Calculated properties

compound & symmetry & system & functional & μ$_{h}$ from full matrix elements [cm²/Vs] \\
\hline
LiRhSeS & P3m1 & carriers: holes & full matrix elements in PBEsol, on HSE06's bands & 79 \\